We ran DFT (PBEsol) on H4SnNI3 in R3 (on the lattice of H4SnNBr3) and found that its frequency of the lowest Γ-point optical mode (negative values denote imaginary frequencies) is 30.65 cm⁻¹. We ran PET-OMat-S (machine-learned potential) on PtTe2 in Pnnm and found that its frequency of the lowest Γ-point optical mode (negative values denote imaginary frequencies) is 38.85 cm⁻¹. When Ca2Rh3Pt2B4 in Fmmm is calculated with DFT (PBEsol), the frequency of the lowest Γ-point optical mode (negative values denote imaginary frequencies) is 99.03 cm⁻¹, the λ is 0.395 and the electronic mean free path at T = 300 K is 5.702 nm. When SnZn3TeSe3 in Pm is calculated with PET-MAD-S 1.6 (machine-learned potential), the frequency of the lowest Γ-point optical mode (negative values denote imaginary frequencies) is 44.45 cm⁻¹. When 2Ha-TaSe2 is calculated with rVV10, the frequency of the lowest Γ-point optical mode (negative values denote imaginary frequencies) is 15.96 cm⁻¹. We ran HSE06 hybrid DFT on Fr2BaSrF6 in Fm-3m (biaxially strained by -1% in the (111) plane) and found that its frequency of the lowest Γ-point optical mode (negative values denote imaginary frequencies) is -64.99 cm⁻¹. When SrLi2SiTe4 in I-42m (+1.6% biaxial strain in the (001) plane) is calculated with HSE06 hybrid DFT, the frequency of the lowest Γ-point optical mode (negative values denote imaginary frequencies) is 51.53 cm⁻¹. We ran HSE06 hybrid DFT on η-AuSn4 in Ccce (uniaxial strain ∥ [100]: +1.6%) and found that its frequency of the lowest Γ-point optical mode (negative values denote imaginary frequencies) is 31.83 cm⁻¹. We ran r2SCAN+D3(BJ) on BaO4Br2 in Ccce and found that its frequency of the lowest Γ-point optical mode (negative values denote imaginary frequencies) is 55.28 cm⁻¹. We ran PET-OMAD-S (machine-learned potential) on TiHf2CN2 in I4mm and found that its frequency of the lowest Γ-point optical mode (negative values denote imaginary frequencies) is 128.7 cm⁻¹. When Pb2Sn2Se2TeS in Cm (uniaxial strain ∥ [010]: -1.6%) is calculated with r2SCAN meta-GGA (remark: doubtful: the cells may differ in a second way, such as a distortion that only some of them made, so their differences needn't come from the stated change), the frequency of the lowest Γ-point optical mode (negative values denote imaginary frequencies) is 25.63 cm⁻¹. We ran PET-OMAD-S (machine-learned potential) on Y5Mg in P-6m2 and found that its frequency of the lowest Γ-point optical mode (negative values denote imaginary frequencies) is 37.86 cm⁻¹. When TiNbMo in Imma is calculated with DFT (PBEsol), the frequency of the lowest Γ-point optical mode (negative values denote imaginary frequencies) is 127.3 cm⁻¹, the λ is 0.346 and the electronic mean free path at T = 300 K is 5.375 nm. We ran DFT (PBEsol) on YSc4N5 in R-3m and found that its frequency of the lowest Γ-point optical mode (negative values denote imaginary frequencies) is 115.9 cm⁻¹. We ran r2SCAN meta-GGA on MgSc2Pd3 in P4/mmm (uniaxial strain ∥ [110]: +3.6%) and found that its frequency of the lowest Γ-point optical mode (negative values denote imaginary frequencies) is 73.50 cm⁻¹. When Rb4SeTe in R-3m is calculated with r2SCAN meta-GGA, the frequency of the lowest Γ-point optical mode (negative values denote imaginary frequencies) is 34.69 cm⁻¹, the directionally averaged lattice thermal conductivity κL at 300 K is 1.203 W m⁻¹ K⁻¹, the in-plane (⊥ c) lattice thermal conductivity at 300 K is 1.181 W m⁻¹ K⁻¹, the c-axis lattice thermal conductivity at 300 K is 1.246 W m⁻¹ K⁻¹ and the Tr(κL)/3 at 300 K with zero isotopic mass variance is 1.207 W m⁻¹ K⁻¹.